Computed values

1. O8Sn3Ti (Immm), (001) in-plane biaxial strain of +1%: rigid-ion Morse (force field) strain energy per atom 3.776 meV atom⁻¹, ⟨σ∥⟩ (tension positive) 5.080 GPa
2. AgAsIn2S2 (I-4m2), under 1 GPa pressure: DFT-r2SCAN wavenumber of the lowest-lying optical phonon at the Brillouin zone centre (negative if imaginary) 34.09 cm-1
3. LaO3 (Pmmn): DFT-HSE06 calculated Eg (direct) 0.53 eV
4. Ni3PtY4 (Pmm2): DFT-r2SCAN imaginary part of the interband dielectric function at 0.5 eV 39, imaginary part of the interband dielectric function at 0.75 eV 31, imaginary part of the interband dielectric function at 1 eV 30, imaginary part of the interband dielectric function at 1.25 eV 31, imaginary part of the interband dielectric function at 1.5 eV 27, imaginary part of the interband dielectric function at 2 eV 18
5. K2O6Sr2U (C2/m): DFT-r2SCAN energy above the ground-state hull 28 meV atom⁻¹, cohesive energy of the solid 5.42 eV atom⁻¹, ρ 4.63 g/cc, formation enthalpy with spin-orbit coupling -2.914 eV atom⁻¹
6. Cu3F2O2 (P2_1/c): DFT-r2SCAN conduction-band density-of-states effective mass 10 m0, NC (300 K) 8.3e+20 cm⁻³, energy separation to the next conduction band of the same spin 0.00 eV, effective mass of holes 3.4 m0, hole DOS mass mdh 6.7 m0, effective density of states in the valence band at 300 K 4.4e+20 cm⁻³
7. Au4BaGe2 (C2/m): DFT-r2SCAN real relative permittivity (n² − k²) at 633 nm 0.88, imaginary part of the dielectric constant at a wavelength of 633 nm 21
8. BN2Sc (C2/m), uniaxial strain ε = -1% along [100]: DFT-PBEsol DOS within ~0.2 eV of EF 0.104 states/eV per atom, strain energy per atom 1.002 meV atom⁻¹, uniaxial stress (tension positive) -3.717 GPa
9. P6_3mc CdS(11-20) on a Pn-3m Ag2O(110) substrate: r2SCAN+rVV10 interfacial work of separation 0.99 J m-2, shortest film–substrate distance 2.26 Å, interfacial dipole 0.94 eV
10. HfTi2V (P4/mmm): DFT-r2SCAN unscreened Drude plasma energy 3.65 eV, smallest eigenvalue of the unscreened plasma frequency tensor 3.31 eV, lowest plasmon energy 8.97 eV, fraction of incident sunlight absorbed by an opaque specimen 44 %, daylight transmission at 10 nm thickness 27 %, hyperbolic bandwidth 0.00 eV
11. CaGa3Ir2 (Cmcm): DFT-r2SCAN imaginary part of the interband dielectric function at 0.5 eV 71, imaginary part of the interband dielectric function at 0.75 eV 63, imaginary part of the interband dielectric function at 1 eV 39, imaginary part of the interband dielectric function at 1.25 eV 25, imaginary part of the interband dielectric function at 1.5 eV 18, imaginary part of the interband dielectric function at 2 eV 12
12. Au3BMg (Amm2): DFT-PBEsol DOS within ~0.2 eV of EF 0.341 states/eV per atom, free-carrier plasma energy averaged over all directions 6.168 eV, ⟨ρλ⟩ (orientational average) 11.65 10⁻¹⁶ Ω m²
13. In4PtRhSc2 (Amm2): DFT-r2SCAN imaginary part of the interband dielectric function at 0.5 eV 43, imaginary part of the interband dielectric function at 0.75 eV 34, imaginary part of the interband dielectric function at 1 eV 34, imaginary part of the interband dielectric function at 1.25 eV 26, imaginary part of the interband dielectric function at 1.5 eV 23, imaginary part of the interband dielectric function at 2 eV 17
14. La8Be7AlGe4Si4 (P63mc): DFT-r2SCAN (remark: the magnetic order is undecided) net magnetic moment μ 0.16 μB per atom
15. orthorhombic NaClO4 (Cmcm): DFT-r2SCAN max. phonon frequency 1207 cm-1, frequency of the uppermost LO branch as q → 0 1207 cm-1, centroid of the phonon DOS 456 cm-1, Debye temperature from the mean phonon frequency 876 K, maximum phonon gap 301 cm-1, zero-point energy 84.9 meV atom⁻¹
16. anatase TiO2 (I41/amd), Nb on Ti's site: DFT-HSE06 (remark: further charges may be stable) donor level (0/+) below Ec 0.00 eV; vs measured: TiO2 (phase not stated): defect level below the conduction band 0.05 eV (for Nb, donor, approximate ionization energy)
17. O4PdSb (I4_1md): DFT-r2SCAN mean Bader atomic volume of palladium 12.2 Å3, mean Bader atomic volume of antimony 9.2 Å3, mean Bader atomic volume of oxygen 12.0 Å3
18. α-BH5LiN, free carriers (electrons): r2SCAN with spin–orbit coupling Seebeck coefficient at 600 K and a carrier concentration of 1e+18 cm⁻³ -518 uV/K, Seebeck coefficient at 600 K and a carrier concentration of 1e+19 cm⁻³ -322 uV/K, Seebeck coefficient at 600 K and a carrier concentration of 1e+20 cm⁻³ -144 uV/K
19. LaLi3Te3 (R-3): r2SCAN+rVV10 max. phonon frequency 345 cm-1, frequency of the uppermost LO branch as q → 0 343 cm-1, centroid of the phonon DOS 172 cm-1, Debye temperature from the mean phonon frequency 330 K, maximum phonon gap 78 cm-1, zero-point energy 32.0 meV atom⁻¹
20. film of Cmcm VB(010) on Pmn2_1 AgCu2PS4(010): r2SCAN+rVV10 with HSE06 band edges (remark: this method failed a lab check: a barrier's change between two metals on one substrate) Ec − EF at the interface 1.58 eV, EF − Ev at the interface 0.91 eV
21. Ca2LiNSe (P4/mmm): r2SCAN shifted to the HSE06 gap n∞ 2.32, electronic part of the relative permittivity (εel) 5.36, refractive index n (λ = 589 nm) 2.49, Δn(λ → ∞) 0.170, birefringence (λ = 589 nm) 0.240, direct absorption onset at α = 1 μm⁻¹ 1.92 eV
22. GaNi6Si (P4/mmm): PET-OMat-S (machine-learned potential) volume per atom 11.1 Å^3/atom
23. (11-22)-oriented As2MgO6 surface (P-31m): r2SCAN+rVV10 surface formation energy 1.35 J m-2
24. Ba2CaPd3O6 (Fmmm), Pd vacancy, site 16n at 0.16 0 0.15: r2SCAN with HSE06 band edges (remark: further charges may be stable) number of unpaired electrons per defect of charge -1 1, number of unpaired electrons per defect of charge -2 0.00